Simulation summary

[HSE06] RbO3Cl (P21/m): cell volume V = 202.1 Å³, number of formula units Z = 2, volume per atom = 20.21 Å³
[PBE] Cd2MgSeTe2 (P3m1, no. 156): conventional cell volume = 199.8 Å³, number of atoms in the cell = 6